Compound  Space group  Functional  Result
CaCo2P2  P-3m1, No. 164  r2SCAN  convex hull distance ΔE_hull 95 meV per atom; energy of cohesion 4.42 eV per atom; electronic DOS g(E_F) 0.68 per eV per atom; Sommerfeld parameter γ from the bare DOS at E_F 8.05 mJ/(mol K²); mass density 4.69 g/cm3
AgAuSn  R-3m, No. 166  r2SCAN  convex hull distance ΔE_hull 75 meV per atom; energy of cohesion 3.20 eV per atom; electronic DOS g(E_F) 0.28 per eV per atom; Sommerfeld parameter γ from the bare DOS at E_F 2.01 mJ/(mol K²); mass density 10.78 g/cm3; formation energy with SOC -0.019 eV per atom
LaCu  Pm-3m, No. 221  r2SCAN  convex hull distance ΔE_hull 52 meV per atom; energy of cohesion 4.02 eV per atom; electronic DOS g(E_F) 0.68 per eV per atom; Sommerfeld parameter γ from the bare DOS at E_F 3.22 mJ/(mol K²); mass density 6.92 g/cm3
TaAl2  Pnma, No. 62  r2SCAN  convex hull distance ΔE_hull 40 meV per atom; energy of cohesion 5.36 eV per atom; electronic DOS g(E_F) 0.42 per eV per atom; Sommerfeld parameter γ from the bare DOS at E_F 2.97 mJ/(mol K²); mass density 8.13 g/cm3; formation energy with SOC -0.315 eV per atom